Simulation summary

According to hybrid DFT (HSE06), interstitial Zr in Zr(PO4)F (C2/c) (remark: further charges may be stable) has a transition level ε(3+/4+) measured from the VBM of 3.09 eV, a transition level ε(3+/4+) measured down from the CBM of 3.05 eV, a transition level ε(2+/3+) measured from the VBM of 3.38 eV, a transition level ε(2+/3+) measured down from the CBM of 2.75 eV, a transition level ε(+/2+) measured from the VBM of 4.86 eV and a transition level ε(+/2+) measured down from the CBM of 1.28 eV. According to DD-RSH-CAM, a substitutional Li impurity at the Zn site (LiZn) in ZnBeTe2 (Pmn21) has a transition level ε(−/0) measured from the VBM of 0.06 eV and a transition level ε(−/0) measured down from the CBM of 2.81 eV.